Formula & Symmetry & Method & Layer electron affinity [eV] & Layer thickness between outermost nuclei [Å] & Layer strain when freed [%] & Layer spacing in the crystal [Å] & Shortest contact between layers [Å] \\
\hline
LiReO2F4 & P-421m & r2SCAN+rVV10 & 5.65 & 6.99 & -0.2 & 8.76 & 2.97 \\
CaSnI4 & P2/m & r2SCAN+rVV10 & 3.33 & 3.63 & 0.0 & 6.97 & 4.23 \\
CaBi2S4 & R-3m, no. 166 & r2SCAN+rVV10 & 4.77 & 9.89 & -0.2 & 12.68 & 3.64 \\
PdPt2Te6 & P-31m, no. 162 & r2SCAN+rVV10 & 4.30 & 2.81 & -2.2 & 5.25 & 3.42 \\
PbI2 & P6_3mc, no. 186 & r2SCAN+rVV10 & 3.67 & 3.77 & 0.0 & 7.07 & 4.23 \\
Li2ThBr6 & P-31m & r2SCAN+rVV10 & 3.31 & 3.12 & 0.2 & 6.33 & 3.87 \\